formula & symmetry & system & method & remark & result \\
\hline
Gd3BiO4Br4 & Amm2 & - & r²SCAN+rVV10 & - & TCW -16 K \\
Zn4TeSe3 & R3m & Se on Te's site, in the growth that favours it most & r²SCAN+rVV10 with HSE06 band edges & Its formation energy is below zero at every Fermi level, so either the crystal takes up this defect in bulk, or a competing phase that would limit it isn't listed & formation energy with the Fermi level at midgap -0.19 eV \\